| Compound | Space group | Method | Mean interband ε2 from 800 to 2500 nm |
|---|---|---|---|
| ScPd7Sb2 | I4/mmm | DFT-r2SCAN | 30 |
| GaLaNb | P4/nmm | DFT-r2SCAN | 32 |
| CuInAl | P4/nmm | DFT-r2SCAN | 25 |
| Pd6SnBi2 | I4mm | DFT-r2SCAN | 56 |
| B$_4$HfY | P6/mmm | DFT-r2SCAN | 5.2 |
| NbPt$_8$Ta$_2$ | C2/m | DFT-r2SCAN | 41 |
| As$_4$Sc$_3$Ti | Cmmm | DFT-r2SCAN | 12 |
| Ca$_2$Ge$_2$Mg | P4/mbm | DFT-r2SCAN | 16 |